tetragonal AlInZr2 in P4/mmm by r2SCAN (remark: metallic, and in good metals electrons carry most of the heat) => electronic thermal conductivity by Wiedemann Franz at 300 K 35 W/(m K), bulk over shear modulus 1.84, longitudinal sound speed 5.24 km/s, transverse sound speed 2.94 km/s, mean sound speed 3.27 km/s, Debye temperature 356 K, minimum lattice thermal conductivity 0.82 W/(m K)